Computed values

Within HSE06 + SOC, holes in In2S5 (Cc) is found to have a highest power factor over relaxation time (300 K) of 11 ×10¹⁰ W/(m K² s), a highest power factor over relaxation time (600 K) of 19 ×10¹⁰ W/(m K² s) and a highest power factor over relaxation time (900 K) of 23 ×10¹⁰ W/(m K² s). KAg5F6 (C2/m) was studied in r²SCAN shifted to the HSE06 gap, where its computed onset above band gap equals 0.74 eV, its onset of direct absorption at 10 per μm equals 3.82 eV, its direct absorption at 589 nm equals 0.087 per μm and its efficiency of an ideal solar cell 0.5 μm thick by direct absorption equals 8.4 %. platinum diiodide (Im3̄m) was studied in DFT-HSE06, where its computed band gap equals 0.79 eV. Within DFT-HSE06, C_Bi in Sr₄BiI₅ (C2/m) (remark: further charges may be stable) is found to have a transition level above valence band (0/-1) of 0.59 eV and a transition level below conduction band (0/-1) of 1.39 eV. Within r²SCAN+rVV10, amorphous Si71H19O10 at 2.207 g/cm³ (remark: a learned potential made the glass) is found to have a harmonic heat capacity (500 K) of 0.952 J/(g K) and a harmonic heat capacity (600 K) of 0.992 J/(g K). Within DFT-HSE06, CdIn₂Po₄ (I4̄) is found to have a computed band gap of 0.55 eV. Within DFT-r2SCAN, Ti₄GaSi (P4/mcc) is found to have a mean Bader charge (Ti) of 0.81 e, a mean Bader charge (Ga) of -1.49 e and a mean Bader charge (Si) of -1.74 e. Within DFT-r2SCAN, Ag₃IF₂ (C2/m) is found to have an electron effective mass of 0.30 electron masses. La₃RhAl₃Si₂ (P6̄2m) was studied in DFT-r2SCAN, where its states at the Fermi level per eV per atom of its element (La 5d) equals 0.52, its states at the Fermi level per eV per atom of its element (La 4f) equals 0.046, its states at the Fermi level per eV per atom of its element (Rh 4d) equals 0.28, its states at the Fermi level per eV per atom of its element (Al 3p) equals 0.20 and its states at the Fermi level per eV per atom of its element (Si 3p) equals 0.081. Within PBE0, Ga_Al–Zn_Al in corundum (aluminum oxide) is found to have a transition level above valence band (+1/0) of 0.95 eV and a transition level above valence band (0/-1) of 1.39 eV. Within DFT-r2SCAN, yttrium oxyfluoride (Fddd) is found to have a bulk modulus of 135 GPa. a TiAl (110) (P4/mmm) contact on BaZnOS (010) (Cmcm) was studied in r²SCAN+rVV10 with HSE06 band edges (remark: this method failed a lab check: a barrier's change between two metals on one substrate), where its electron barrier equals 0.60 eV and its hole barrier equals 2.78 eV. Within vdW-DF3-opt2, KAg₃ZrSe₂S₂ (Cmm2) (+3% biaxial (001) strain at constant perpendicular cell length) is found to have a computed band gap of 0.93 eV. Rb₂BaOsO₆ (R3̄) was studied in DFT-r2SCAN, where its mean Bader charge (Rb) equals 0.88 e, its mean Bader charge (Ba) equals 1.62 e, its mean Bader charge (Os) equals 3.02 e and its mean Bader charge (O) equals -1.07 e. Y3GeN (Pm-3m) was studied in WC, where its density of states within about 0.2 eV of the Fermi level equals 0.554 states/eV per atom. Within r²SCAN with HSE06 band edges, Oᵢ in gallium vanadate (Cmcm) (remark: further charges may be stable) is found to have a unpaired electrons (charge +1) of 1, a unpaired electrons (charge 0) of 0.00 and a unpaired electrons (charge -2) of 0.00. Mg₂HfO₄ (Fd3̄m) was studied in DFT-r2SCAN, where its energy above hull equals 78 meV/atom, its cohesive energy equals 6.27 eV/atom, its density equals 6.07 g/cm³ and its formation energy with spin-orbit coupling equals -3.250 eV/atom. Ag_Ba in BaYAgSe₃ (Cmcm) (under the most favorable growth conditions for the defect) was studied in r²SCAN+rVV10 with HSE06 band edges, where its formation energy with Fermi level at valence band top (charge 0) equals 1.47 eV and its formation energy with Fermi level at valence band top (charge -1) equals 1.50 eV. Y6CoI10 (P-1) was studied in r²SCAN+rVV10, where its electron density of states mass equals 5.3 m_e, its effective density of conduction states at 300 K equals 3.1e+20 per cm³, its distance to the next conduction band of its spin equals 0.37 eV, its distance to the conduction bottom of the other spin equals 0.54 eV, its hole mass equals 2.1 m_e and its hole density of states mass equals 2.4 m_e. Within DFT-r2SCAN, the LaCu₂(101̄1) surface (P6/mmm) (outermost layer Cu, subsurface La) is found to have a work function of 3.11 eV. RbTl₂CuCl₅ (I4/mcm) was studied in DFT-HSE06, where its computed band gap equals 0.05 eV. Within r²SCAN+U, PbCoPuO6 (P-31c) is found to have an energy above hull of 178 meV/atom and a density of 8.03 g/cm³. Within DD-r²SCANH, Fr2Li3Cl5 (C2/m) is found to have a computed band gap of 8.08 eV. ScAg₈Zn₄ (I4/mmm) was studied in DFT-r2SCAN, where its mean Bader basin volume (Sc) equals 13.4 Å³, its mean Bader basin volume (Ag) equals 18.9 Å³ and its mean Bader basin volume (Zn) equals 13.5 Å³.